At the GGA-PBE level, In2AlSb3 (#119) shows a calculated smallest direct gap of 0.292 eV. At the HSE level, K3ZnPH2 (#160) shows a calculated least direct gap of 2.08 eV. As measured, HgSe (F-43m) has a density of 8.25 g/cm³ (300 K) and a cohesive energy of 344 kJ/mol, or 1.78 eV per atom (heats of formation). According to r²SCAN, mercury(II) selenide (HgSe) (#78) has a density of 6.01 g/cm³, an energy above competing phases of 84 meV/atom and a cohesive energy of 1.67 eV/atom. At the r²SCAN, of the electrons alone level, TaNbO5 (#9) shows a birefringence of 0.238 and a refractive index of 2.327.